Computed values

r2SCAN predicts that La5RhAg2 (Pnma) has a calculated bandgap energy of 0.00 eV.
HSE06 gives tetragonal ordered Ta1.5Nb0.5Se (P4mm) a calculated bandgap energy of 0.00 eV.
HSE06 predicts that trigonal thallous sulfide (P-3m1) has a calculated bandgap energy of 0.48 eV. Measurements on Tl2S (R-3) find a band gap of 1.2 eV.
HSE06 predicts that monoclinic AgPtPS2 (P21/c) has a calculated bandgap energy of 1.82 eV.
r2SCAN predicts that La4Ga2O9 cuspidine has a calculated bandgap energy of 4.34 eV.
HSE06+D3 predicts that ThSi2-type barium digermanide (I41/amd) has a calculated bandgap energy of 0.00 eV. In the lab, BaGe2 (orthorhombic, Pnma) shows a band gap of 1.0 eV.
HSE06 gives trigonal SnAs4Te7 (P-3m1) a calculated bandgap energy of 0.42 eV.
HSE06 predicts that monoclinic Rb2HfBr4I2 (C2/m) has a calculated bandgap energy of 3.97 eV.
HSE06 gives orthorhombic Cs2LiInBi2 (Ibam) a calculated bandgap energy of 0.79 eV.
evGW0@r2SCAN predicts that orthorhombic Ga2AlP2As (Imm2) has a calculated bandgap energy of 2.21 eV.
HSE06 gives monoclinic BaSr3Zr4O12 (Pm) a calculated bandgap energy of 5.13 eV.
mBJ predicts that trigonal VInPF6 (P3) has a calculated bandgap energy of 3.54 eV.